At the r2SCAN meta-GGA level, VMnFeSi (F-43m) shows a ħω_p of 0.86 eV, a √⟨v_F²⟩ of 2.21 ×10⁵ m/s and a ρ$_{0λ}$ product of 157 ×10⁻¹⁶ Ω m².

At the r2SCAN+rVV10 level, EuSr$_3$Cl$_8$ (I4/mmm, no. 139) shows an energy above the ground-state hull of 13 meV/atom, a cohesive energy of the solid of 4.46 eV/atom and a theoretical density of 3.47 g/cm^3.